| formula | symmetry | system | functional | DOS within ~0.2 eV of EF [states/eV per atom] | average band velocity magnitude at EF [10⁵ m/s] |
|---|---|---|---|---|---|
| TiAl | P4/mmm | on the lattice of MnAl | mBEEF | 0.801 | 3.521 |